{"compound": "orthorhombic MoO3", "system": "at 600 K", "method": "r2SCAN+rVV10", "lattice thermal conductivity [W/(m·K)]": 4.4, "lattice thermal conductivity without isotope scattering [W/(m·K)]": 4.4, "κL at 100 nm grain size [W/(m·K)]": 3.8, "lattice thermal diffusivity (D_lat) [mm²/s]": 1.5, "CV/V [MJ/(m³ K)]": 3.01, "anharmonic phonon linewidth as a percentage of phonon frequency (weighted by heat capacity)": 4.5}
{"compound": "KMnScF6", "space_group": "P-31c", "method": "r2SCAN+U", "average electron effective mass [m_0]": 0.79}
{"compound": "Tb3CuSiSe7", "space_group": "P63", "system": "Si on Cu's site, in the growth that favours it most", "method": "r2SCAN with HSE06 band edges", "remark": "further charges may be stable", "formation energy (EF = Eg/2) [eV]": 1.47}
{"compound": "MgV2Te4", "space_group": "C2/m", "method": "HSE06", "max. atomic spin moment ms [μ_B]": 2.253}
{"compound": "CoF2", "space_group": "P4_2/mnm", "system": "(101) face, outermost layer F, subsurface Co", "method": "r2SCAN+U", "out-of-plane displacement of outer fluorine atoms (positive away from the slab centre) [Å]": -0.06}
{"compound": "TlSrFe2Br8", "space_group": "P1", "method": "r2SCAN+U+rVV10", "Tl 6s electron count per atom (filled states)": 2.0, "centroid of the occupied Tl 6s PDOS (E_VBM = 0) [eV]": -4.04, "Tl 6p electron count per atom (filled states)": 0.8, "Fe 3d electron count per atom (filled states)": 6.1, "centroid of the occupied Fe 3d PDOS (E_VBM = 0) [eV]": -5.02, "Br 4p electron count per atom (filled states)": 5.5}
{"compound": "TiGe2O6", "space_group": "P4_2/mnm", "system": "temperature: 300, grain: 20", "method": "Boltzmann equation in r2SCAN", "lattice thermal conductivity (κxx + κyy + κzz)/3 at 300 K (r2SCAN, BTE) [W/(m·K)]": 17.37, "lattice thermal conductivity along the least conductive direction at 300 K (BTE, r2SCAN) [W/(m·K)]": 15.92, "κph anisotropy ratio (max/min, 300 K, r2SCAN-BTE)": 1.27, "r2SCAN Boltzmann-equation mean phonon linewidth relative to frequency at 300 K [%]": 1.66, "wave-like tunneling fraction of the lattice thermal conductivity at 300 K from the Boltzmann transport equation with r2SCAN [%]": 4.32, "direction-averaged κL (r2SCAN, 300 K, 20 nm grains) [W/(m·K)]": 6.9}
{"compound": "TaGa3", "space_group": "Imm2", "method": "r2SCAN", "bulk resistivity times mean free path along the axis where the product is largest [×10⁻¹⁶ Ω m²]": 14.3}